Crystal; Symmetry; Theory; Result
RbAgC2; P4/mmm, tetragonal; r2SCAN+D3(BJ); unit cell volume (4 atoms) 104.5 Å³
Fe2Cu4Al5In3; C2, monoclinic; DFT (r2SCAN); "unit cell volume 438.6 Å³; number of formula units Z 2"
KAuS2; Pmmm, orthorhombic; PET-OMat-S (machine-learned potential); unit cell volume (Z = 1) 109.7 Å³
TaC2; P6/mmm, hexagonal; MS1; volume of the conventional unit cell (3 atoms) 27.45 Å³
IrPt3Rh4; R-3m; mBEEF; "unit-cell volume (hexagonal axes) 333.5 Å³; number of formula units Z 3"
ZrTiNi4Si4; Cmmm; AM05; "cell volume 260.1 Å³; number of atoms in the cell 20"
Lu2In3Sn3; Pmm2, orthorhombic; PET-OMAD-S (machine-learned potential); unit-cell volume (8 atoms) 192.3 Å³
ZrTaSi2; Pm, monoclinic; DFT (PBEsol); unit-cell volume (16 atoms) 257.2 Å³
In2Hf2(Se2)(P2Se6)Se4; P-1, triclinic; r2SCAN+rVV10; volume of the conventional unit cell (36 atoms) 929.9 Å³
Au2ZnSiSe4; I-4, tetragonal; DFT (r2SCAN); volume of the unit cell (16 atoms) 379.9 Å³
NaLiH2S2; Pccm, orthorhombic; PET-OMat-S (machine-learned potential); unit cell volume (12 atoms) 231.6 Å³
LaNi2As2; P4/nmm, tetragonal; DFT (PBEsol); conventional cell volume (Z = 2) 166.4 Å³
LaBiO2Se; P21/m, monoclinic; DFT (PBEsol); "unit cell volume 206.6 Å³; number of formula units Z 2"
SrPdCuIn; R3m; DFT (r2SCAN); unit cell volume (hexagonal axes, Z = 3) 286.1 Å³
B5CN4; I-4, tetragonal; DFT (PBEsol); "volume of the conventional unit cell 120.6 Å³; number of formula units Z 2"
AgCu6; R-3m, rhombohedral; DFT (r2SCAN); "cell volume V (hexagonal axes, 21 atoms) 260.2 Å³; volume per atom 12.39 Å³"